Computed values

* H9Li5Pt2 [I4/mcm, No. 140]: r2SCAN isochoric heat capacity (50 K) 45 J/(mol K), isochoric heat capacity (100 K) 96 J/(mol K), isochoric heat capacity (200 K) 176 J/(mol K), isochoric heat capacity (298 K) 227 J/(mol K), isochoric heat capacity (600 K) 307 J/(mol K), isochoric heat capacity (1000 K) 352 J/(mol K)